Calculated properties

O6PbPuTi (space group #163) by r2SCAN -> energy above the convex hull 95 meV/atom, crystal binding energy relative to isolated atoms 5.62 eV/atom, theoretical density 7.42 g/cm³, energy of formation including the spin-orbit interaction -2.537 eV/atom
Ga4MgNi (space group #63) by r2SCAN (remark: metallic, and in good metals electrons carry most of the heat) -> Pugh ratio (K/G) 2.48, v_l 4.61 km s⁻¹, shear-wave speed c_s 2.36 km s⁻¹, average sound speed v_avg 2.65 km s⁻¹, Debye temperature θ_D 313 K, minimal lattice thermal conductivity (k_min) 0.82 W/m·K
NiO6Se2 (space group #14) by r2SCAN+U -> m_e* at 13° from the ab-plane normal 1.5 m_0, electron effective mass along b 1.8 m_0, electron effective mass at 13° from the a axis 1.9 m_0
Hf12N7Zr (space group #148) by r2SCAN -> surface energy of the most stable facet and termination in the N-rich limit 1.71 J m-2, WF of the most easily formed facet in its most stable termination at the nitrogen-rich chemical potential limit 3.38 eV
Cs2AgBiCl6 double perovskite (space group Fm-3m) by r2SCAN -> minimum optical phonon frequency ω_min at the Γ point (imaginary modes negative) 14.68 1/cm
Au3Mg2Rh (space group #6) by r2SCAN -> 400–700 nm absorption cross section per volume of a sphere in water in the small-particle limit 17 μm²/μm³, 700–1350 nm absorption cross section per volume of a sphere in water in the small-particle limit 5.6 μm²/μm³
Co3La4O10 (space group #14) by r2SCAN+U -> net magnetization 0.28 T, Fermi-level spin polarization 100 %
AsSc5Se5 (space group #12) by r2SCAN -> B_0 75 GPa